Cu$_4$B$_{12}$S$_7$ (space group I4$_1$) was studied in r2SCANh, where its heat of formation equals -0.38 eV atom⁻¹.